* trigonal Ru₄S₃OCl₄ [No. 156]: HSE06 hybrid DFT (remark: doubtful) largest on-site spin moment 0.821 μB
* RbCo₃O₆, (010) slab, ~13 Å thick, indexed on the ordered crystal's axes, outermost Co replaced by Ir: HSE12 largest on-site spin moment 1.152 μB